{"compound": "MnNi2Al5", "space_group": "I4/mmm, No. 139", "method": "r2SCAN", "net magnetic moment [μB per atom]": 0.34}
{"compound": "GdMgNi4", "space_group": "F-43m", "method": "r2SCAN", "elastic constant (C11) [GPa]": 198, "elastic constant (C12) [GPa]": 98.4, "elastic constant (C44) [GPa]": 70.1}
{"compound": "Mg27Cd8SnTe36", "space_group": "P-4m2, No. 115", "method": "HSEsol", "calculated band gap with spin-orbit coupling [eV]": 1.49, "density [g/cm³]": 4.31, "energy above competing phases [meV/atom]": 18}
{"compound": "Sr2P2S6", "space_group": "P21/c, No. 14", "system": "phosphorus vacancy defect, in the growth limit that most favours this defect", "method": "r2SCAN with HSE06 band edges", "remark": "further charges may be stable", "formation energy with Fermi level at valence band top (charge +3) [eV]": 0.07, "formation energy with Fermi level at valence band top (charge +2) [eV]": 0.06, "formation energy with Fermi level at valence band top (charge +1) [eV]": -0.41, "formation energy with Fermi level at valence band top (charge 0) [eV]": 2.02, "formation energy with Fermi level at valence band top (charge -1) [eV]": 4.04}
{"compound": "a-Si28.4Y11O35.1N25.4", "method": "r2SCAN", "remark": "a learned potential made the glass", "static dielectric constant": 9.690}
{"compound": "NaInBr4", "space_group": "P212121, No. 19", "method": "r2SCAN and r2SCAN+rVV10", "remark": "signs depend on the cell's orientation", "Pockels coefficient (r63) [pm/V]": -0.89, "Pockels coefficient (r41) [pm/V]": 0.72, "Pockels coefficient (r52) [pm/V]": -0.55}
{"compound": "Pd4AuTe8", "space_group": "R-3m, No. 166", "method": "r2SCAN+rVV10", "states at the Fermi level [per eV per atom]": 0.48}
{"compound": "Ca2Nb2O7", "space_group": "C2/m, No. 12", "experiment": "Ca2Nb2O7 (phase not stated): band gap 4.3 eV (powder)", "method": "rev-vdW-DF2", "calculated band gap [eV]": 4.09}
{"compound": "ZnAu3GaSe4", "space_group": "Pm, No. 6", "method": "r2SCAN+rVV10", "density [g/cm³]": 8.61, "energy above competing phases [meV/atom]": 84, "cohesive energy [eV/atom]": 3.33, "states at Fermi level [per eV per atom]": 0.14}
{"compound": "La2Al2O2Se3S", "space_group": "Pmc21", "method": "HSE06", "remark": "without LO-TO splitting", "highest zone-center phonon frequency [cm⁻¹]": 814}
{"compound": "ordered GeTe0.875Se0.125", "space_group": "R3m, No. 160", "method": "r2SCAN+rVV10", "electron mass (in the ab plane) [m_e]": 0.48, "electron mass (along c) [m_e]": 0.098}
{"compound": "ordered SbTe0.5S2.5", "space_group": "Cmcm, No. 63", "method": "r2SCAN+rVV10", "energy above hull [meV/atom]": 120, "cohesive energy [eV/atom]": 3.01, "density [g/cm³]": 3.69, "formation energy with spin-orbit coupling [eV/atom]": -0.069}